Simulation summary

According to MACE-MPA-0 (machine-learned potential), NbCo₂ (P3̄m1) has a volume of the unit cell (Z = 1) of 41.06 Å³.
According to r2SCAN, CaC₂ (P2) has a volume of the unit cell of 194.5 Å³ and a number of atoms in the cell of 12.
At the TPSS level, AuCu₅Sn₆ (C2/m) shows a volume of the unit cell of 466.5 Å³, a number of formula units Z of 2 and a volume per atom of 19.44 Å³.
At the LDA level, BaZnSiGe₂ (I4mm) shows a volume of the unit cell (Z = 2) of 206.0 Å³.
According to PBEsol, Ir₃Si₂ (P3̄m1) has a volume of the unit cell (5 atoms) of 70.08 Å³ and a volume per atom of 14.02 Å³.
According to PBEsol, Ti₃Ru₄Pt₂Al₃ (P3̄m1) has a volume of the unit cell of 167.6 Å³, a number of formula units Z of 1 and a volume per atom of 13.97 Å³.
According to PBEsol, CuZnGa₂ (Cmcm) has a volume of the unit cell of 242.1 Å³ and a number of formula units Z of 4.
According to PET-OMAD-S (machine-learned potential), stannite Cu₂ZnSnSe₄ has a volume of the unit cell of 362.0 Å³ and a number of formula units Z of 2.
According to PBEsol, Ti₂CN (P3̄m1) has a volume of the unit cell of 115.1 Å³ and a number of atoms in the cell of 12.
At the PBE+D3(BJ) level, WSTe (P6̄m2) shows a volume of the unit cell of 122.6 Å³, a number of formula units Z of 2 and a volume per atom of 20.43 Å³.
According to r2SCAN, ScC2 (C2/m) has a volume of the unit cell (Z = 4) of 133.6 Å³.
At the PET-OMat-S+D3(BJ) (machine-learned potential) level, Ga₃P₃H₂ (R3m) shows a volume of the unit cell (hexagonal axes, Z = 3) of 415.7 Å³.
According to WC, MnAg₃ (Pm3̄m) (remark: not the ground state) has a volume of the unit cell (Z = 1) of 65.73 Å³.
At the r2SCAN level, NbW₄Mo₅ (P4/mmm) shows a volume of the unit cell of 159.5 Å³, a number of atoms in the cell of 10 and a volume per atom of 15.95 Å³.
According to PBEsol, Ta₄Fe₂NiPdSn₄ (I4̄) has a volume of the unit cell of 427.4 Å³, a number of atoms in the cell of 24 and a volume per atom of 17.81 Å³.
At the r2SCAN level, RbAg(NO₃)F (Pnn2) shows a volume of the unit cell of 456.4 Å³, a number of atoms in the cell of 28 and a volume per atom of 16.30 Å³.